Simulation summary

When a tungsten atom occupying a molybdenum lattice site (W_Mo) in MoMn2Ga (P4/mmm, tetragonal) (25% W) is calculated with DFT (LDA), the electronic density of states near the Fermi level (within about 0.4 eV) is 1.113 states/eV per atom and the highest spin moment of any atom is 0.001 μB.
We ran DFT (r2SCAN) on W2Cr4GeSi (P4/mmm) and found that its electronic density of states near the Fermi level (within about 0.4 eV) is 0.533 states/eV per atom, its spin polarisation near the Fermi level is -34.87 % and its highest spin moment of any atom is 1.365 μB.
We ran BEEF-vdW on SrCoPdO6 (P-31c, trigonal) and found that its electronic density of states near the Fermi level (within about 0.4 eV) is 0.595 states/eV per atom, its spin polarisation near the Fermi level is -67.08 %, its highest spin moment of any atom is 1.171 μB and its energy relative to the P312 ordering is -0.602 meV/atom.